Simulation summary

## MgVN2 (R-3m)
SevenNet-0 (machine-learned potential) results
unit cell volume (hexagonal axes): 116.4 Å³
number of formula units Z: 3

## BaCaS₂ (P6₃/mmc)
DFT (PBEsol) results
unit cell volume (8 atoms): 211.6 Å³
volume per atom: 26.45 Å³

## GaB₃N₃P (R3m)
DFT (PBEsol) results
cell volume V (hexagonal axes): 207.2 Å³
number of atoms in the cell: 24

## Nb3As (Pm-3n)
WC results
conventional cell volume: 131.7 Å³
number of atoms in the cell: 8

## CaGaSi (Pmmm)
HSE12+SOC results
unit-cell volume (Z = 2): 130.0 Å³

## Al₂AsSb (Cm)
PBE+D3(BJ) results
cell volume V: 207.0 Å³
number of atoms in the cell: 8

## Ge₂Sc₂STe₄ (Cm)
r2SCAN meta-GGA results
unit cell volume (Z = 2): 510.0 Å³

## BAl₂N₃ (I-4m2)
DFT (PBEsol) results
volume of the unit cell: 106.1 Å³
number of atoms in the cell: 12

## YSc₃AlN₅ (Imm2)
HSE06 hybrid DFT results
unit-cell volume: 229.6 Å³
number of atoms in the cell: 20

## Cu3Au-type TaIr₃
vdW-DF-cx results
volume of the conventional unit cell: 58.88 Å³
number of atoms in the cell: 4

## Cs₂Hg₃Br₈ (Cm)
r2SCAN+rVV10 results
volume of the conventional unit cell (26 atoms): 951.9 Å³

## Al₂InAs₃ (Cmc2₁)
DFT (PBEsol) results
volume of the unit cell (24 atoms): 587.0 Å³
volume per atom: 24.46 Å³

## Ta₂Co₂GeSi (Pmc2₁)
HSE06 hybrid DFT results
cell volume: 159.6 Å³
number of atoms in the cell: 12
volume per atom: 13.30 Å³

## half-Heusler ScAuSn
PET-MAD-S 1.6 (machine-learned potential) results
conventional cell volume (12 atoms): 269.9 Å³
volume per atom: 22.49 Å³

## TaTiW₂Mo₂ (I4/mmm)
DFT-LDA results
unit cell volume: 369.0 Å³
number of atoms in the cell: 24
volume per atom: 15.37 Å³

## Na₅Ba₂MnSi₂ (Amm2)
r2SCAN meta-GGA results
volume of the conventional unit cell: 1362 Å³
number of formula units Z: 4